CuMnAs(001) (P4/nmm) on top of Ga2AsP(100) (P-4m2) [zincblende (110)] was studied in r²SCAN+rVV10, where its shortest distance across equals 2.25 Å and its interface dipole equals -0.14 eV. Within r²SCAN, tetragonal SnAu4Mn [#123] is found to have a mean Bader charge (Mn) of 1.07 e, a mean Bader charge (Au) of -0.47 e and a mean Bader charge (Sn) of 0.81 e. monoclinic ordered MgSiAs1.5P0.5 [#5] was studied in r²SCAN shifted to the HSE06 gap, where its refractive index at long wavelengths equals 2.89, its electronic permittivity equals 8.37, its refractive index at 589 nm equals 3.23, its birefringence at long wavelengths equals 0.032, its birefringence at 589 nm equals 0.078 and its onset of direct absorption at 1 per μm equals 2.67 eV. rhombohedral CrCo3Cs2F12 [#166] was studied in r²SCAN+U, where its calculated band gap equals 0.00 eV. Within r²SCAN with HSE06 band edges, F replacing Se (FSe) in monoclinic CuBSeS [#9] is found to have a unpaired electrons (charge +1) of 0.00, a unpaired electrons (charge 0) of 1 and a unpaired electrons (charge -1) of 0.00. Within r²SCAN, tetragonal SnW2Ta [#129] is found to have a volume of 19.0 Å³/atom. orthorhombic Rb2CsBO3 [#59] was studied in r²SCAN, where its mean Bader basin volume (Cs) equals 36.6 Å³, its mean Bader basin volume (Rb) equals 24.5 Å³, its mean Bader basin volume (B) equals 1.8 Å³ and its mean Bader basin volume (O) equals 18.5 Å³. Within r²SCAN+rVV10, the HfS2 homobilayer is found to have a normal stiffness of 59.6 GPa/nm, a shear stiffness of 16.2 GPa/nm and a gap between the layers' outermost nuclei of 3.025 Å. Within r²SCAN+rVV10, Zr0.6Ta0.23Ge0.17O2.115 glass (remark: a learned potential made the glass) is found to have a harmonic heat capacity (100 K) of 0.163 J/(g K), a harmonic heat capacity (150 K) of 0.250 J/(g K), a harmonic heat capacity (200 K) of 0.317 J/(g K), a harmonic heat capacity (250 K) of 0.368 J/(g K), a harmonic heat capacity (300 K) of 0.405 J/(g K) and a harmonic heat capacity (400 K) of 0.453 J/(g K). tetragonal Ga2Ir2NiCrTi2 [#115] was studied in r²SCAN, where its states at Fermi level with spin-orbit coupling equals 0.51 per eV per atom. Within r²SCAN, trigonal Cu2EuCaSb2 [#164] is found to have a field gradient Vzz (Sb) of -6.46 ×10²¹ V/m², a field gradient's asymmetry (Sb) of 0.00, a quadrupole coupling size (Sb) of 84.8 MHz and a highest NQR line (Sb) of 25.4 MHz. orthorhombic Mo3B [#63] was studied in r²SCAN, where its formation energy equals -0.18 eV/atom. Cu2AgZn3 [P4/mmm] was studied in r²SCAN, where its resistivity times mean free path along worst axis equals 9.42 ×10⁻¹⁶ Ω m². rhombohedral VNb3S8 [#166] was studied in r²SCAN+rVV10, where its exfoliation energy equals 21.3 meV/Å², its exfoliation energy equals 70 meV/atom, its exfoliation energy from a better stacking equals 23.8 meV/Å², its layer states at Fermi level equals 0.38 per eV per atom and its layer work function equals 5.67 eV. cubic HgBe3Te4 [#215] was studied in HSE, where its lowest optical phonon at the zone centre (negative if imaginary) equals 54.69 cm⁻¹. monoclinic Al4Cu2Zr [#11] was studied in r²SCAN, where its bulk modulus equals 115 GPa. trigonal VTi2Ba3O8 [#164] was studied in r²SCAN+U, where its energy above hull equals 26 meV/atom and its density equals 5.24 g/cm³. monoclinic CdMg5S6 [#12] was studied in HSE, where its volume equals 18.0 Å³/atom. Within r²SCAN, monoclinic BaNaBO3 [#12] (remark: without LO-TO splitting) is found to have a highest zone-center phonon of 1229 cm-1. The (110) surface of AuAsTe [P21/c] (8.4 Å film) was studied in PET-MAD-S 1.6 (machine-learned potential), where its surface energy equals 0.45 J/m2. orthorhombic GaPdSc [#63] was studied in r²SCAN, where its electron-phonon coupling constant λ equals 0.412 and its electrons' mean free path at 300 K equals 8.226 nm. Within r²SCAN, rhombohedral Y8As3Se5 [#166] is found to have a band centre from the Fermi level (filled shells, Se 4p) of -5.04 eV. Within r²SCAN, CrCo3As4 [Pm] is found to have a mean Bader basin volume (Cr) of 10.3 Å³, a mean Bader basin volume (Co) of 10.9 Å³ and a mean Bader basin volume (As) of 17.6 Å³. rhombohedral FeSn3P6O24 [#146] was studied in r²SCAN+U, where its magnetisation equals 0.20 T. Within r²SCAN, Co10GaB3 [Fm-3m] is found to have a states at the Fermi level per eV per atom of its element (Co 3d) of 1.15, a states at the Fermi level per eV per atom of its element (Ga 4s) of 0.068, a states at the Fermi level per eV per atom of its element (Ga 4p) of 0.25 and a states at the Fermi level per eV per atom of its element (B 2p) of 0.17. Within r²SCAN+rVV10, TaN(10-10) (P-6m2) on top of Li3Sb(100) (Fm-3m) is found to have a shortest distance across of 2.02 Å and an interface dipole of 2.90 eV. Within HSE, cubic TaZrK2O6 [#225] is found to have a volume of 13.6 Å³/atom. Within r²SCANh, Ca7(CN2)3F8 [P21/m] is found to have a volume of 14.0 Å³/atom. Within r²SCAN, monoclinic AgTl3F6 [#12] is found to have a formation energy of -1.84 eV/atom. rhombohedral ordered CaS0.5Se0.5 [#166] was studied in GGA-PBEsol, where its lowest optical phonon at the zone centre (negative if imaginary) equals 149.7 cm⁻¹, its mean electronic relative permittivity equals 5.546, its mean lattice thermal conductivity at 300 K equals 9.800 W/(m K), its lattice thermal conductivity across the c axis at 300 K equals 9.895 W/(m K), its lattice thermal conductivity along the c axis at 300 K equals 9.611 W/(m K) and its mean lattice thermal conductivity at 300 K with a single isotope of each element equals 10.38 W/(m K). Within r²SCAN+rVV10, monoclinic ZrRb2Cl4F2 [#12] is found to have a hole mass (along b) of 2.4 m_e, a hole mass (at 16° from the normal to the bc plane) of 2.6 m_e and a hole mass (at 16° from c) of 6.2 m_e. Within HSE, F-43m BeTe(110) on I-42d AgInS2(110), fit 2 (remark: this method missed its lab check) is found to have a valence offset (film less substrate) of 0.38 eV and a conduction offset (film less substrate) of 1.30 eV.